Computed values

Task: estimate the DFT-r2SCAN result for tetragonal Fe3AlSi2(1 0 2) surface (#123) (no spin).
Answer: work function 4.5 eV

Q: What does DFT-r2SCAN give for monoclinic Mg2ZnAs2 (#11)?
A: The average volume per atom is 20 Å³/atom.